Computed values

BGd6Si3 (Amm2); r²SCAN; unit cell volume (Z = 2): 466.0 Å³
AlGaP2 (P-4m2); PBE+D3(BJ); cell volume: 80.98 Å³; number of formula units Z: 1
SrGaTaS5 (C2/c); MACE-MPA-0 (machine-learned potential); unit cell volume (Z = 4): 761.5 Å³; volume per atom: 23.80 Å³
SnGe4SSe4 (R3m); r²SCAN (remark: doubtful: it relaxed to a cell whose proportions differ from the given one's by over 8%); volume of the conventional unit cell (hexagonal axes): 727.2 Å³; number of atoms in the cell: 30; volume per atom: 24.24 Å³
Ag2Cs2S4Ti (C222); rSCAN; unit cell volume (Z = 2): 507.7 Å³; volume per atom: 28.21 Å³
Bi2Ni2S5 (P3); r2SCAN+rVV10; unit cell volume: 1520 Å³; number of atoms in the cell: 72
Al5P2Sb3 (Imm2); GGA-PBEsol; unit cell volume: 505.7 Å³; number of formula units Z: 2
CaPdZn (C2/m); r²SCAN; volume of the conventional unit cell: 242.2 Å³; number of formula units Z: 4
AgBa4F4Li2NaTe4 (I-42m); PET-MAD-S 1.6 (machine-learned potential); conventional cell volume: 818.3 Å³; number of atoms in the cell: 32; volume per atom: 25.57 Å³
Cu2GdRb3S4 (R-3m); r²SCAN; volume of the conventional unit cell (hexagonal axes): 1508 Å³; number of formula units Z: 6
AuF5K2 (Cmcm); SevenNet-l3i5+D3(BJ) (machine-learned potential); cell volume: 687.2 Å³; number of atoms in the cell: 32
MnPdNi4 (F-43m); HSE (remark: doubtful); volume of the conventional unit cell: 299.3 Å³; number of formula units Z: 4
Ag2Ni6Pb11Sn (Pm); GGA-PBEsol; volume of the unit cell (20 atoms): 436.8 Å³
Heusler Co2FeGe (Fm-3m); CHGNet 0.3.0 (machine-learned potential); conventional cell volume (Z = 4): 188.0 Å³
C2MoZr (R-3m); r²SCAN; volume of the conventional unit cell (hexagonal axes, Z = 3): 138.1 Å³
C8H8Cu3I3N6S (P-1); r2SCAN+rVV10; conventional cell volume: 795.8 Å³; number of atoms in the cell: 58; volume per atom: 13.72 Å³
AsGa3N2 (P3m1); MACE-MPA-0 (machine-learned potential); volume of the unit cell: 178.2 Å³; number of atoms in the cell: 12; volume per atom: 14.85 Å³
Ba3MnSb2O6 (P-3m1); r2SCAN+U; conventional cell volume: 210.7 Å³; number of formula units Z: 1; volume per atom: 17.56 Å³
FeH6Sr2 (Fm-3m); r²SCAN; unit-cell volume (36 atoms): 405.7 Å³
CuZn2GaS4 (I-4); r²SCAN; unit cell volume (Z = 2): 305.0 Å³; volume per atom: 19.06 Å³
CuIrPt2 (Pmmm); GGA-PBEsol; unit cell volume (4 atoms): 55.91 Å³
BrFRb (I4/mmm); r²SCAN; cell volume V (Z = 4): 320.7 Å³
C13Ta15 (R-3m); r²SCAN; unit cell volume (hexagonal axes, 84 atoms): 982.0 Å³
MnRuRhSb (F-43m); r²SCAN; volume of the conventional unit cell: 242.7 Å³; number of atoms in the cell: 16; volume per atom: 15.17 Å³
double perovskite cesium sodium yttrium fluoride; PBE0; volume of the conventional unit cell: 756.4 Å³; number of atoms in the cell: 40
Mg2O8PtTi2 (C2/m); HSE; volume of the unit cell: 290.4 Å³; number of formula units Z: 2
HfMgRhRu (F-43m); r²SCAN; unit cell volume: 253.0 Å³; number of atoms in the cell: 16
CrNb2 (I4/mcm); HISS; conventional cell volume: 194.3 Å³; number of formula units Z: 4; volume per atom: 16.19 Å³
CuF6Ni (P-1); r2SCAN+U; unit-cell volume (8 atoms): 86.16 Å³; volume per atom: 10.77 Å³
magnesium hafnate (MgHfO3) (P4mm); r²SCAN; volume of the conventional unit cell: 67.63 Å³; number of atoms in the cell: 5; volume per atom: 13.53 Å³
Rb4V2O7 (C2/m); PBE+U; conventional cell volume (26 atoms): 533.3 Å³
Ga2N3Zr5 (R-3m); r²SCAN; conventional cell volume (hexagonal axes, 30 atoms): 458.1 Å³; volume per atom: 15.27 Å³